Computed values

Task: estimate the PET-OMAD-S (machine-learned potential) result for SnGe4Si [I-4m2].
Answer: lowest optical phonon at the zone centre (negative if imaginary) 53.94 cm⁻¹